First-principles data

Within PBEsol, Br1 Pb4 Sb1 Se2 [I4/mmm] is found to have a unit cell volume of 484.5 Å³ and a number of atoms in the cell of 16.
Cl1 O4 Pb1 Tc1 [C2/m] was studied in r2SCAN+rVV10, where its unit cell volume equals 566.7 Å³ and its number of atoms in the cell equals 28.
Within PET-MAD-S 1.6+D3(BJ) (machine-learned potential), S1 Se1 W1 [P-3m1] is found to have a unit cell volume of 116.0 Å³ and a number of atoms in the cell of 6.
In1 Ta1 Zr2 [P4/mmm] was studied in PBEsol, where its unit cell volume (4 atoms) equals 82.40 Å³.
Within r2SCAN, Ti6VGa5 [P2/m] is found to have a unit cell volume of 187.6 Å³ and a number of atoms in the cell of 12.
Ga3 Pt2 [P-3m1] was studied in PBEsol, where its unit cell volume equals 81.74 Å³, its number of atoms in the cell equals 5 and its volume per atom equals 16.35 Å³.
matlockite-type BaFBr [P4/nmm] was studied in PBEsol+D3, where its unit cell volume equals 145.9 Å³ and its number of formula units Z equals 2.
Ca1 P1 Rh1 [Pnma] was studied in r2SCAN+rVV10, where its unit cell volume equals 206.2 Å³, its number of atoms in the cell equals 12 and its volume per atom equals 17.18 Å³.
H1 K1 S1 [I4mm] was studied in PBEsol, where its unit cell volume (6 atoms) equals 148.3 Å³.
Within MACE-MPA-0+D3(BJ) (machine-learned potential), Cl4 Hf1 [P2/c] is found to have a unit cell volume of 277.9 Å³ and a number of formula units Z of 2.
Mo1 Pt1 Si1 [Pnma] was studied in r2SCAN, where its unit cell volume equals 173.2 Å³ and its number of atoms in the cell equals 12.
Cd1 La2 Pd2 Zn1 [P-3m1] was studied in r2SCAN+rVV10, where its unit cell volume equals 277.4 Å³ and its number of formula units Z equals 2.
Se4 Sn1 Ta1 [P2/m] was studied in r2SCAN+rVV10, where its unit cell volume equals 150.5 Å³ and its number of atoms in the cell equals 6.
LiPtSn [F-43m] was studied in r2SCAN, where its unit cell volume (Z = 4) equals 233.6 Å³.
perovskite KNiF3 was studied in PBE (remark: doubtful), where its unit cell volume equals 65.44 Å³ and its number of atoms in the cell equals 5.
Au6 Rh2 Ti1 [Immm] was studied in r2SCAN, where its unit cell volume (18 atoms) equals 296.4 Å³.